r2SCAN gives orthorhombic LaIrAl in Pnma a mean Bader effective charge QB of La of 1.38 e, a mean Bader effective charge QB of Ir of -2.78 e and a mean Bader effective charge QB of Al of 1.40 e.
r2SCAN+SOC predicts that mobile electrons in orthorhombic SnS in Cmcm (remark: The undoped crystal's own electrons and holes change the coefficient by 10 μV/K or more up to 10¹⁸ per cm³ at 900 K, and the second set's often at heavier doping and lower temperature too. Those values hang on the gap, and on giving electrons and holes the same relaxation time. r2SCAN usually makes a gap too narrow. HSE06 gives these bands a gap of 1.31 eV) has a maximum PF/τ at 300 K of 6.3 ×10¹⁰ W/(m K² s), a maximum PF/τ at 600 K of 19 ×10¹⁰ W/(m K² s) and a maximum PF/τ at 900 K of 42 ×10¹⁰ W/(m K² s).
r2SCAN with HSE06 band edges gives N substituting for O in rhombohedral BiSc(BO3)2 in R-3 (under the most favorable growth conditions for the defect) a formation energy at the VBM for charge state +3 of 2.50 eV, a formation energy at the VBM for charge state +2 of 2.23 eV, a formation energy at the VBM for charge state +1 of 2.85 eV, a formation energy at the VBM for charge state 0 of 3.54 eV and a formation energy at the VBM for charge state -1 of 5.12 eV.
r2SCAN predicts that monoclinic WRh2Pt4 in C2/m has a L* of 87, a CIELAB a* of 0.00, a CIE b* of 0.00 and a C* (CIELAB color) of 0.00.